First-principles data

formula, space group, method, result
phenacite-type Ge3N4, -, PET-MAD-S 1.6 (machine-learned potential), cell volume V 172.3 Å³; number of atoms in the cell 14
La3ScO6 (lanthanum scandium oxide), P3m1, SevenNet-0 (machine-learned potential), volume of the unit cell 153.1 Å³; number of atoms in the cell 10; volume per atom 15.31 Å³
Hf3Si5 (hafnium silicide), P-62m, DFT-LDA, unit cell volume 125.6 Å³; number of atoms in the cell 8
Fe21Al2B6 (iron aluminum boride), Fm-3m, r2SCAN meta-GGA, conventional cell volume 1217 Å³; number of formula units Z 4; volume per atom 10.49 Å³
Ca2AgInTe4 (calcium silver indium telluride), I-42m, r2SCAN+rVV10, unit cell volume (16 atoms) 616.6 Å³
YCr2Mo5O12 (yttrium chromium molybdenum oxide), R3, r2SCAN+U, unit cell volume (hexagonal axes) 700.8 Å³; number of formula units Z 3
Eu2PtNi6P4 (europium platinum nickel phosphide), Pmn21, PBE+U, cell volume V (26 atoms) 378.6 Å³
HfNbC2 (hafnium niobium carbide), P4/mmm, DFT (PBEsol), unit cell volume (Z = 1) 46.26 Å³
B2NP, P-6m2, rev-vdW-DF2, unit cell volume (Z = 1) 49.08 Å³
V4InAlC2 (vanadium indium aluminum carbide), P-6m2, optB88-vdW, volume of the conventional unit cell 101.9 Å³; number of atoms in the cell 8
Ba-Pb compound Ba3Pb5, Cmcm, r2SCAN meta-GGA, conventional cell volume 1196 Å³; number of formula units Z 4; volume per atom 37.37 Å³
K2ZnSnSe4 (potassium zinc tin selenide), I-42m, HSE06 hybrid DFT, conventional cell volume 448.6 Å³; number of atoms in the cell 16